| compound | space group | method | total magnetic moment per formula unit [μB] |
|---|---|---|---|
| ThVO₄ | Cmc2₁, orthorhombic | HSE06 | 0.00 |
| Sr₂Fe₃O₆Te | I4̄2m, tetragonal | r2SCAN | 0.00 |
| KScO₂ | R3̄m, rhombohedral | r2SCAN | 0.00 |
| TlBi | Pm3̄m, cubic | r2SCAN | 0.00 |